Ti4Ge2CN (P-3m1) was studied in r²SCAN, where its volume of the unit cell equals 104.1 Å³, its number of formula units Z equals 1 and its volume per atom equals 13.01 Å³.
Within r2SCAN+rVV10, CdHgO2 (C2/m) is found to have a volume of the unit cell of 120.2 Å³, a number of formula units Z of 2 and a volume per atom of 15.03 Å³.
Within PBEsol, TiHfPb2O6 (R3m) is found to have a volume of the unit cell (hexagonal axes) of 396.6 Å³ and a number of formula units Z of 3.
Within r²SCAN, Rh3RuHf4 (I4/mmm) is found to have a volume of the unit cell (16 atoms) of 274.1 Å³ and a volume per atom of 17.13 Å³.
MgNd6S8 (Fm-3m) was studied in r2SCAN+rVV10, where its volume of the unit cell equals 1476 Å³, its number of formula units Z equals 4 and its volume per atom equals 24.60 Å³.
V3Ca2O8 (P6_3) was studied in r2SCAN+U, where its volume of the unit cell equals 323.4 Å³ and its number of atoms in the cell equals 26.
Within SevenNet-l3i5 (machine-learned potential), RuLaBa2S6 (Fm-3m) (remark: not the ground state) is found to have a volume of the unit cell of 1059 Å³, a number of atoms in the cell of 40 and a volume per atom of 26.48 Å³.
VTaLi2S6 (R3) was studied in PBE, where its volume of the unit cell (hexagonal axes) equals 559.7 Å³ and its number of formula units Z equals 3.